Simulation summary

When TiTeSe (space group P-3m1) is calculated with r2SCAN+rVV10, the unit cell volume (12 atoms) is 299.8 Å³.
When Tl6Ni (space group P4/mmm) is calculated with HSE06 hybrid DFT, the unit cell volume is 187.0 Å³ and the number of atoms in the cell is 7.
When AgCuGeS3 (space group P1) is calculated with PET-OMAD-S (machine-learned potential), the volume of the conventional unit cell (Z = 1) is 117.8 Å³.
When Cu15Sr8TlO16 (space group C2/m) is calculated with HSEsol, the volume of the conventional unit cell is 1168 Å³ and the number of formula units Z is 2.
When MoNbSe4 (space group Pmmn) is calculated with r2SCAN+D3(BJ), the unit cell volume (Z = 2) is 254.5 Å³.
When MgLa5 (space group P4/mmm) is calculated with r2SCAN meta-GGA, the volume of the conventional unit cell is 218.2 Å³, the number of atoms in the cell is 6 and the volume per atom is 36.37 Å³.
When MoTiLi2Si4 (space group P4/mmm) is calculated with r2SCAN meta-GGA, the unit cell volume is 103.9 Å³ and the number of formula units Z is 1.
When NbRuN (space group P4/nmm) is calculated with GGA-PBEsol, the conventional cell volume (Z = 2) is 74.48 Å³.